| Formula | Symmetry | System | Method | Remark | Result |
|---|---|---|---|---|---|
| InGaZnO$_4$ | P2/m | Sn dopant on an In site neighboring a F dopant on an O site, ordered mixed crystal | DFT (r2SCAN) | - | E$_{rel}$ (lowest found at r = 3.98 Å, q = +2, zero at the nearest pair) -0.25 eV; E$_{rel}$ (lowest found at r = 3.99 Å, q = +2, zero at the nearest pair) -0.24 eV |
| CoNi | Pmmn | - | DFT (r2SCAN) | - | ⟨ε$_2$^inter⟩ (800–2500 nm) 37 |
| Li$_2$TiO$_3$ | C2/c | (010) facet, 4.3 Å thick film | WC | - | theoretical min. direct gap 2.130 eV |
| cubic CaF$_2$(111)/ML GaSe | - | - | r²SCAN+rVV10 | this method missed its lab check | static relative permittivity of the film normal to the interface 6.91 |
| Ca$_2$NiTeO$_6$ | P2$_1$/c | - | r²SCAN+U | - | zz component of the Ca electric-field-gradient tensor in its principal axis system -2.41 ×10²¹ V/m²; asymmetry parameter η of the Ca EFG tensor 0.23; magnitude of the Ca quadrupole coupling constant 2.38 MHz; Ca NQR frequency ν$_{NQR}$ (highest line) 0.507 MHz; zz component of the Ni electric-field-gradient tensor in its principal axis system -0.78 ×10²¹ V/m²; asymmetry parameter η of the Ni EFG tensor 0.45 |
| C$_4$H$_6$Cl$_4$N$_2$Te | P-1 | - | r²SCAN+rVV10 | - | effective electron mass at 21° to the [01−1] direction 1.5 mₑ; effective electron mass at 14° to the [1−1−1] direction 1.9 mₑ; electron mass 8° off the a-axis 8.5 mₑ |
| NdCoAl$_4$ | Pmma | - | DFT (r2SCAN) | - | electrical resistivity along the a axis at 300 K 66 micro-ohm cm; 300 K resistivity in the b direction 71 micro-ohm cm; electrical resistivity along the c axis at 300 K 59 micro-ohm cm |
| Cu$_9$SbAs$_2$S$_{12}$ | I-42m | (110) facet | DFT (r2SCAN) | - | specific surface energy 0.4 J m-2 |